Calculated properties

At the DFT (PBEsol) level, Sr₃PbSe₄ (P4/mmm, tetragonal) ((001)-plane biaxial strain: +1%, cell clamped out of plane) (remark: doubtful) shows a mean electronic relative permittivity of 7.952 and a long-wavelength refractive index (mean over directions) of 2.820.